Computed values

Within r2SCAN+U, chromia (Cr2O3) (space group P6_322) is found to have a volume of the conventional unit cell of 291.0 Å³ and a number of formula units Z of 6.
Within MACE-MPA-0 (machine-learned potential), PdNiSi (space group F-43m) is found to have a cell volume (Z = 4) of 176.6 Å³.
Within r2SCAN+U, W6BaO18 (space group P6mm) is found to have a volume of the conventional unit cell of 359.8 Å³, a number of atoms in the cell of 25 and a volume per atom of 14.39 Å³.
Within MACE-MPA-0 (machine-learned potential), PtLaAl (space group P4/nmm) is found to have a unit cell volume (6 atoms) of 133.4 Å³.